r²SCAN+U run on Cr1 Lu1 O4 [I4122] finished: field gradient Vzz (Lu) = 9.05 ×10²¹ V/m², field gradient's asymmetry (Lu) = 0.36, quadrupole coupling size (Lu) = 764 MHz, highest NQR line (Lu) = 161 MHz, field gradient Vzz (Cr) = 10.7 ×10²¹ V/m², field gradient's asymmetry (Cr) = 0.52
revPBE run on disodium sulfate-V finished: theoretical band gap = 4.96 eV
r²SCAN+rVV10 with HSE06 band edges run on Cmcm VB(111) on Pnma BaI2(101) (remark: this method failed a lab check: a barrier's change between two metals on one substrate) finished: electron barrier = 1.96 eV, hole barrier = 1.93 eV
r²SCAN with HSE06 band edges run on Nb3Ga/α-Ga2O3(11-20) Schottky contact (remark: this method failed its lab check) finished: electron barrier = 0.29 eV, hole barrier = 4.34 eV
r²SCAN+U and HSE06 run on BiMg2FeO6 [R3] (remark: signs depend on the cell's orientation) finished: piezoelectric strain coefficient (d11) = 0.5 pC/N, piezoelectric strain coefficient (d14) = 0.0 pC/N, piezoelectric strain coefficient (d15) = -4.6 pC/N, piezoelectric strain coefficient (d22) = -1.5 pC/N, piezoelectric strain coefficient (d31) = 0.8 pC/N, piezoelectric strain coefficient (d33) = -0.5 pC/N
r²SCAN + SOC run on Sn2Nb2O7 [C2/m], electrons finished: Seebeck coefficient at 900 K (doping 1e+18 per cm³) = -800 μV/K, Seebeck coefficient at 900 K (doping 1e+19 per cm³) = -602 μV/K, Seebeck coefficient at 900 K (doping 1e+20 per cm³) = -404 μV/K, Seebeck coefficient at 900 K (doping 1e+21 per cm³) = -213 μV/K
PBEsol run on Mo1 Ta1 W6 [P4/mmm] finished: lowest optical phonon at the zone centre (negative if imaginary) = 131.0 cm⁻¹
r²SCAN with HSE06 band edges run on Cd2 O1 Se1 [I-42d], cobalt incorporated on the cadmium sublattice, at the chemical potential limit most favorable to the defect finished: formation energy with Fermi level in mid gap = 0.28 eV
r²SCAN+rVV10 run on Cs4 O4 Zr1 [P21/c], 300 K finished: median free path (heat carriers) = 7.2 nm, median speed (heat carriers) = 1.3 km/s, median lifetime (heat carriers) = 5.5 ps
HISS run on Al1 C2 Hf1 [P4/mmm], [001] axis strained uniaxially by +2.4% finished: volume = 11.5 Å³/atom
r²SCAN+DMFT at 600 K run on O3 Sm1 V1 [Pnma], double counting: following, kelvin: 600 (remark: 4f levels left out) finished: magnetic ions' share of the states at the poorer edge of the gap by DMFT, taken as 0 if there is no gap or a wide band sets it = 84 %
r²SCAN+rVV10 run on non-crystalline Si0.75Ba0.25O0.683N0.711 (remark: a learned potential made the glass) finished: mean Born charge (Ba) = 2.68 e, mean Born charge (N) = -2.28 e, mean Born charge (O) = -1.95 e, mean Born charge (Si) = 3.05 e
r²SCAN+rVV10 run on Cl6 In1 K1 Pd1 [P312] finished: electron mass (in the ab plane) = 18 m_e, electron mass (along c) = 11 m_e
r²SCAN+rVV10 run on Eu1 I4 La1 [C2/c], 300 K finished: median free path (heat carriers) = 12 nm, median speed (heat carriers) = 1.5 km/s, median lifetime (heat carriers) = 7.4 ps
r²SCAN+U run on Ce1 Cr2 O8 Tl1 [C2/m] finished: other spins edge below the valence band top = 2.48 eV, other spins edge above the conduction band bottom = 0.02 eV
r2SCAN run on gadolinium metaborate [Ibam] finished: formation energy = -2.94 eV/atom
r2SCAN run on non-crystalline La40O60 (at.%), beryllium incorporated on the lanthanum site, mean value for the sites sampled (remark: the same calculation in HSE06 failed its lab check; a learned potential made the glass) finished: transition level above valence band (0/-1) = 0.09 eV
r2SCAN run on Au4 Cu3 Mn2 [C2/m] finished: theoretical band gap = 0.00 eV
r²SCAN+rVV10 with HSE06 band edges run on film of Sr3BiN(110) (Pm-3m) on InP(110) (F-43m) finished: valence offset (film less substrate) = 1.43 eV, conduction offset (film less substrate) = 0.777 eV
r2SCAN run on Al2 Ni1 Pt2 Zn1 Zr3 [Amm2] finished: field gradient Vzz (Ni) = 2.55 ×10²¹ V/m², field gradient's asymmetry (Ni) = 0.53, quadrupole coupling size (Ni) = 9.98 MHz, highest NQR line (Ni) = 5.22 MHz, field gradient Vzz (Zn) = 1.44 ×10²¹ V/m², field gradient's asymmetry (Zn) = 0.84
r²SCAN+rVV10 run on S3 Si1 Sr1 [P21/c] finished: electron effective mass = 2.10 m_e
r²SCAN+U+rVV10 run on Cd1 Cl5 K1 Mn1 [C2/c] finished: volume = 27.3 Å³/atom
PBEsol run on C1 Ga1 Mn4 [I422] (remark: not the ground state; doubtful) finished: formation energy = 0.37 eV/atom
the study of doping limits (r²SCAN+rVV10, against HSE06's band edges) run on Ag2 Al1 In1 Te4 [I-4] finished: n-type doping limit below the conduction-band bottom = 0.567 eV, p-type doping limit above the valence-band top = -0.06 eV
r2SCAN run on Ag1 Pd1 Sr2 [P21/m] finished: formation energy = -0.46 eV/atom
r²SCAN with HSE06 band edges run on CaFe2O4-type BaLa2O4, nitrogen incorporated on the oxygen sublattice, 4c site (0.29, 0.25, 0.82) finished: zero phonon line (electron capture at charge 0) = 2.38 eV, relaxation energy (electron capture at charge 0) = 0.95 eV, mean phonon energy (electron capture at charge 0) = 43 meV, emission peak if radiative (electron capture at charge 0) = 1.44 eV
r²SCAN+rVV10 run on (110)-oriented Bi2 Pd3 S2 surface [I213] finished: surface energy = 0.79 J/m2
r2SCAN run on Sc2HfZnN [P4/mmm] finished: density = 6.928 g/cm³, mean distance to the nearest neighbour = 2.363 Å, lattice constant a = 4.359 Å, lattice constant c = 4.388 Å, mean distance from the Hf site to its 2 nearest neighbours = 2.194 Å
r²SCAN+U+rVV10 run on Br8 Fe2 H1 [C2/m] finished: energy above hull = 122 meV/atom, density = 3.81 g/cm³
r²SCAN+rVV10 run on Bi1 La2 Mg1 [P4/mmm] finished: mean interband ε2 from 800 to 2500 nm = 21
r2SCAN run on Ca4Al3Ge [Pmm2] (remark: metallic, and in good metals electrons carry most of the heat) finished: bulk over shear modulus = 1.64, longitudinal sound speed = 5.45 km/s, transverse sound speed = 3.16 km/s, mean sound speed = 3.51 km/s, Debye temperature = 346 K, minimum lattice thermal conductivity = 0.72 W/(m K)
MS2 run on AlSb [F-43m] finished: longitudinal speed of sound = 4.85 km/s, transverse speed of sound = 2.77 km/s, Debye temperature = 294 K [experiment: longitudinal speed of sound 4.91 km/s, transverse speed of sound 2.84 km/s, Debye temperature 292 K]